Calculated properties

Formula  Space group  Theory  Result
Cs2ZrBr5Cl  I4mm, No. 107  r2SCAN+rVV10  electron density of states mass 3.5 m_e; effective density of conduction states at 300 K 1.6e+20 per cm³; distance to the next conduction band 0.01 eV; hole mass 1.5 m_e; hole density of states mass 3.2 m_e; effective density of valence states at 300 K 1.4e+20 per cm³
Cs2Rb2BeSb2  R-3m, No. 166  r2SCAN+rVV10  electron density of states mass 0.30 m_e; effective density of conduction states at 300 K 4e+18 per cm³; distance to the next conduction band 1.01 eV; hole mass 1.8 m_e; hole density of states mass 4.0 m_e; effective density of valence states at 300 K 2e+20 per cm³
C14H10BrF3O4  P-1, No. 2  r2SCAN+rVV10  electron density of states mass 11 m_e; effective density of conduction states at 300 K 8.9e+20 per cm³; distance to the next conduction band 0.13 eV; hole mass 16 m_e; hole density of states mass 8.8 m_e; effective density of valence states at 300 K 6.6e+20 per cm³
KPrTe2  R-3m  r2SCAN+rVV10  electron density of states mass 1.3 m_e; effective density of conduction states at 300 K 3.6e+19 per cm³; distance to the next conduction band 1.98 eV; hole mass 0.55 m_e; hole density of states mass 1.0 m_e; effective density of valence states at 300 K 2.6e+19 per cm³
Sr2NiF8  C2/m, No. 12  r2SCAN+U  electron density of states mass 26 m_e; effective density of conduction states at 300 K 3.2e+21 per cm³; distance to the next conduction band 0.30 eV; hole mass 4.6 m_e; hole density of states mass 12 m_e; effective density of valence states at 300 K 1.1e+21 per cm³
Rb2Sc4O7  P-31m, No. 162  DFT-r2SCAN  electron density of states mass 3.3 m_e; effective density of conduction states at 300 K 1.5e+20 per cm³; distance to the next conduction band 0.25 eV; hole mass 3.2 m_e; hole density of states mass 7.7 m_e; effective density of valence states at 300 K 5.4e+20 per cm³
C7H7IO2  P21  r2SCAN+rVV10  electron density of states mass 14 m_e; effective density of conduction states at 300 K 1.3e+21 per cm³; distance to the next conduction band 0.00 eV; hole mass 3.8 m_e; hole density of states mass 6.0 m_e; effective density of valence states at 300 K 3.7e+20 per cm³
Bi2MgMnS4Br2  C2/m, No. 12  DFT-r2SCAN  electron density of states mass 0.81 m_e; effective density of conduction states at 300 K 1.8e+19 per cm³; distance to the next conduction band of its spin 0.36 eV; hole mass 1.0 m_e; hole density of states mass 2.8 m_e; effective density of valence states at 300 K 1.2e+20 per cm³
C6H8Cl2N2Pd  P2/c  r2SCAN+rVV10  electron density of states mass 2.8 m_e; effective density of conduction states at 300 K 1.2e+20 per cm³; distance to the next conduction band 0.29 eV; hole mass 1.2 m_e; hole density of states mass 3.3 m_e; effective density of valence states at 300 K 1.5e+20 per cm³
LiCdInO3  P21/m, No. 11  DFT-r2SCAN  electron density of states mass 0.29 m_e; effective density of conduction states at 300 K 3.9e+18 per cm³; distance to the next conduction band 2.75 eV; hole mass 1.8 m_e; hole density of states mass 5.7 m_e; effective density of valence states at 300 K 3.5e+20 per cm³
Cs2Cd3F8  C2/m, No. 12  DFT-r2SCAN  electron density of states mass 0.58 m_e; effective density of conduction states at 300 K 1.1e+19 per cm³; distance to the next conduction band 2.88 eV; hole mass 9.3 m_e; hole density of states mass 9.8 m_e; effective density of valence states at 300 K 7.7e+20 per cm³
Nb3Sb(PO4)6  Pc, No. 7  DFT-r2SCAN  electron density of states mass 11 m_e; effective density of conduction states at 300 K 9.8e+20 per cm³; distance to the next conduction band 0.00 eV; hole mass 7.0 m_e; hole density of states mass 5.7 m_e; effective density of valence states at 300 K 3.4e+20 per cm³
Sm3TaO7  C2221  DFT-r2SCAN  electron density of states mass 1.7 m_e; effective density of conduction states at 300 K 5.7e+19 per cm³; distance to the next conduction band 0.06 eV; hole mass 2.0 m_e; hole density of states mass 2.4 m_e; effective density of valence states at 300 K 9.4e+19 per cm³
Na3Pr2NdSe6  C2/m, No. 12  r2SCAN+rVV10  electron density of states mass 1.2 m_e; effective density of conduction states at 300 K 3.3e+19 per cm³; distance to the next conduction band 0.42 eV; hole mass 1.1 m_e; hole density of states mass 3.1 m_e; effective density of valence states at 300 K 1.4e+20 per cm³
BaGaUO5  C2/c, No. 15  r2SCAN+U  electron density of states mass 6.3 m_e; effective density of conduction states at 300 K 4e+20 per cm³; distance to the next conduction band of its spin 0.01 eV; hole density of states mass 40 m_e; effective density of valence states at 300 K 6.3e+21 per cm³; distance to the next valence band of its spin 1.16 eV
BaAgBr3  C2/m, No. 12  r2SCAN+rVV10  electron density of states mass 0.36 m_e; effective density of conduction states at 300 K 5.4e+18 per cm³; distance to the next conduction band 0.78 eV; hole mass 1.3 m_e; hole density of states mass 1.7 m_e; effective density of valence states at 300 K 5.4e+19 per cm³
YBiF6  Fm-3m, No. 225  DFT-r2SCAN  electron density of states mass 2.8 m_e; effective density of conduction states at 300 K 1.2e+20 per cm³; distance to the next conduction band 0.42 eV; hole mass 0.91 m_e; hole density of states mass 2.2 m_e; effective density of valence states at 300 K 8e+19 per cm³
Na3Ca2SbS6  C2/m, No. 12  DFT-r2SCAN  electron density of states mass 0.69 m_e; effective density of conduction states at 300 K 1.4e+19 per cm³; distance to the next conduction band 2.85 eV; hole mass 2.1 m_e; hole density of states mass 6.1 m_e; effective density of valence states at 300 K 3.8e+20 per cm³
AcOsH5  Cmcm  DFT-r2SCAN  electron density of states mass 3.2 m_e; effective density of conduction states at 300 K 1.5e+20 per cm³; distance to the next conduction band 1.01 eV; hole mass 2.0 m_e; hole density of states mass 8.2 m_e; effective density of valence states at 300 K 5.9e+20 per cm³
Ba2Ru3O10  C2/m  DFT-r2SCAN  electron density of states mass 6.6 m_e; effective density of conduction states at 300 K 4.3e+20 per cm³; distance to the next conduction band of its spin 0.00 eV; hole mass 2.6 m_e; hole density of states mass 6.9 m_e; effective density of valence states at 300 K 4.6e+20 per cm³
Cs4RhO5  I4, No. 79  DFT-r2SCAN  electron density of states mass 16 m_e; effective density of conduction states at 300 K 1.6e+21 per cm³; distance to the next conduction band of its spin 0.08 eV; hole mass 21 m_e; hole density of states mass 20 m_e; effective density of valence states at 300 K 2.2e+21 per cm³
BaPtP2O7  Pnma, No. 62  DFT-r2SCAN  electron density of states mass 9.2 m_e; effective density of conduction states at 300 K 7e+20 per cm³; distance to the next conduction band 0.00 eV; hole mass 0.56 m_e; hole density of states mass 5.5 m_e; effective density of valence states at 300 K 3.2e+20 per cm³
CrSbF10  P21/c  r2SCAN+U+rVV10  electron density of states mass 19 m_e; effective density of conduction states at 300 K 2e+21 per cm³; distance to the next conduction band of its spin 0.00 eV; distance to the conduction bottom of the other spin 0.89 eV; hole mass 39 m_e; hole density of states mass 13 m_e
PbBi2Nb2O9 (lead bismuth niobate)  Cmc21, No. 36  DFT-r2SCAN  electron density of states mass 2.5 m_e; effective density of conduction states at 300 K 1e+20 per cm³; distance to the next conduction band 0.01 eV; hole mass 1.6 m_e; hole density of states mass 3.7 m_e; effective density of valence states at 300 K 1.8e+20 per cm³